r2SCAN+rVV10 shifted to the HSE06 gap predicts that ScCa2NaTe4 (space group P2/m) has a theoretical absorption threshold measured from the band-gap energy of 1.02 eV, a direct absorption onset at α = 10 μm⁻¹ of 2.52 eV, an α at 589 nm (direct transitions only) of 0.77 per μm and an ideal solar cell efficiency η (thickness L = 0.5 μm, direct absorption) of 17.6 %.
HSE06+SOC gives conduction-band electrons in AlLiNa2H6 (space group Fm-3m) an absolute Seebeck coefficient S(T = 900 K) at doping level N = 1e+18 cm⁻³ of -730 μV/K, an absolute Seebeck coefficient S(T = 900 K) at doping level N = 1e+19 cm⁻³ of -531 μV/K, an absolute Seebeck coefficient S(T = 900 K) at doping level N = 1e+20 cm⁻³ of -336 μV/K and an absolute Seebeck coefficient S(T = 900 K) at doping level N = 1e+21 cm⁻³ of -158 μV/K.
r2SCAN+SOC gives p-type transport in AlScSe3 (space group Ama2) a peak thermoelectric power factor per relaxation time at room temperature of 5.1 ×10¹⁰ W/(m K² s), a peak thermoelectric power factor per relaxation time at 600 K of 10 ×10¹⁰ W/(m K² s) and a peak thermoelectric power factor per relaxation time at 900 K of 16 ×10¹⁰ W/(m K² s).
r2SCAN+SOC gives BaPbGa4O8 (space group Imm2) a spin-orbit-induced spin splitting in the valence band of 3 meV and a spin splitting Δ_CB of 63 meV.